formula & space group & case & functional & remark & result \\
\hline
orthorhombic ZnSn2O5 & Cmcm & substitutional F impurity at the O site, Wyckoff site 8f, x = 0, y = 0.05, z = 0.11, optimal growth conditions for forming this defect & r2SCAN with HSE06 band edges & - & ΔEf(q = +1) with the Fermi energy at the VBM -2.44 eV; ΔEf(q = 0) with the Fermi energy at the VBM 0.28 eV \\
Mg2CdO3 & P-3m1 & interstitial O, in the growth that favours it most & r2SCAN with HSE06 band edges & - & ΔEf(q = 0) with the Fermi energy at the VBM 2.86 eV; ΔEf(q = -1) with the Fermi energy at the VBM 7.18 eV; ΔEf(q = -2) with the Fermi energy at the VBM 10.66 eV \\
monoclinic lanthanum zirconate & C2/m & Zr-on-La antisite defect, at the defect's most favorable μ limit & r2SCAN with HSE06 band edges & further charges may be stable & ΔEf(q = +1) with the Fermi energy at the VBM -3.83 eV; ΔEf(q = 0) with the Fermi energy at the VBM 1.02 eV; ΔEf(q = -1) with the Fermi energy at the VBM 6.94 eV; ΔEf(q = -2) with the Fermi energy at the VBM 12.74 eV; ΔEf(q = -3) with the Fermi energy at the VBM 18.49 eV \\
orthorhombic MgPd2PtO6 & Cmmm & substitutional Al impurity at the Mg site, equilibrated with the crystal's decomposition phases & r2SCAN with HSE06 band edges & - & ΔEf(q = +1) with the Fermi energy at the VBM 1.75 eV; ΔEf(q = 0) with the Fermi energy at the VBM 2.22 eV \\
zinc blende GeSi & - & substitutional Ce impurity at the Ge site, at the defect's most favorable μ limit & r2SCAN with HSE06 band edges & - & ΔEf(q = +2) with the Fermi energy at the VBM 4.31 eV; ΔEf(q = 0) with the Fermi energy at the VBM 4.33 eV; ΔEf(q = -1) with the Fermi energy at the VBM 4.88 eV; ΔEf(q = -2) with the Fermi energy at the VBM 6.21 eV; ΔEf(q = -3) with the Fermi energy at the VBM 7.89 eV \\
tetragonal Cu4CdZnSn2S8 & P-42m & missing Cd atom, at the defect's most favorable μ limit & r2SCAN with HSE06 band edges & further charges may be stable & ΔEf(q = 0) with the Fermi energy at the VBM 2.14 eV; ΔEf(q = -2) with the Fermi energy at the VBM 2.54 eV \\
monoclinic Ag2CdSiTe2Se2 & C2 & substitutional In impurity at the Cd site, at the defect's most favorable μ limit & r2SCAN+rVV10 with HSE06 band edges & further charges may be stable & ΔEf(q = +1) with the Fermi energy at the VBM -0.30 eV; ΔEf(q = -1) with the Fermi energy at the VBM 2.05 eV \\
Sr2(CN2)Cl2 & C2/m & Cl on N's site, in the growth that favours it most & r2SCAN with HSE06 band edges & further charges may be stable & ΔEf(q = 0) with the Fermi energy at the VBM 2.53 eV \\
trigonal Ge3TeSe2 & P3m1 & Te interstitial, at the defect's most favorable μ limit & r2SCAN+rVV10 with HSE06 band edges & - & ΔEf(q = -1) with the Fermi energy at the VBM 3.60 eV \\
monoclinic MgBe2Te3 & Cc & Te interstitial, at the defect's most favorable μ limit & r2SCAN+rVV10 with HSE06 band edges & - & ΔEf(q = +3) with the Fermi energy at the VBM 2.45 eV; ΔEf(q = +2) with the Fermi energy at the VBM 1.99 eV; ΔEf(q = +1) with the Fermi energy at the VBM 2.38 eV; ΔEf(q = 0) with the Fermi energy at the VBM 2.90 eV; ΔEf(q = -1) with the Fermi energy at the VBM 4.90 eV; ΔEf(q = -2) with the Fermi energy at the VBM 7.19 eV \\
hexagonal W3Se4S2 & P-6m2 & Se-on-W antisite defect, Wyckoff site 2h, x = 1/3, y = 2/3, z = 0.32, optimal growth conditions for forming this defect & r2SCAN+rVV10 with HSE06 band edges & further charges may be stable; The perfect crystal gains by a distortion that a defect or a carrier set off in another calculation, so it is probably unstable at 0 K, and these numbers are for the undistorted form & ΔEf(q = 0) with the Fermi energy at the VBM 3.42 eV; ΔEf(q = -1) with the Fermi energy at the VBM 4.42 eV; ΔEf(q = -2) with the Fermi energy at the VBM 5.61 eV \\
Sc3Ga5O12 & Ia-3d & Ga on Sc's site, in the growth that favours it most & r2SCAN with HSE06 band edges & - & ΔEf(q = 0) with the Fermi energy at the VBM 1.41 eV; ΔEf(q = -1) with the Fermi energy at the VBM 6.03 eV \\
Ba2SrTeO6 & R-3 & N on O's site, in the growth that favours it most & r2SCAN with HSE06 band edges & further charges may be stable & ΔEf(q = +1) with the Fermi energy at the VBM 2.20 eV; ΔEf(q = 0) with the Fermi energy at the VBM 3.67 eV; ΔEf(q = -1) with the Fermi energy at the VBM 6.12 eV \\
monoclinic HgCdO2 & C2/m & Cd interstitial, equilibrated with the crystal's decomposition phases & r2SCAN with HSE06 band edges & further charges may be stable; The perfect crystal gains by a distortion that a defect or a carrier set off in the larger supercell, so it is probably unstable at 0 K, and these numbers are for the undistorted form & ΔEf(q = +1) with the Fermi energy at the VBM 1.73 eV \\
monoclinic Ag3P11 & Cm & substitutional O impurity at the P site, 2a site at x = 0.81, y = 0, z = 0.04, growth conditions giving the lowest defect formation energy & r2SCAN with HSE06 band edges & - & ΔEf(q = +1) with the Fermi energy at the VBM 1.03 eV; ΔEf(q = 0) with the Fermi energy at the VBM 1.94 eV; ΔEf(q = -1) with the Fermi energy at the VBM 2.54 eV \\
monoclinic silver(I) carbonate & - & interstitial Li, equilibrated with the crystal's decomposition phases & r2SCAN with HSE06 band edges & further charges may be stable & ΔEf(q = +1) with the Fermi energy at the VBM 0.93 eV \\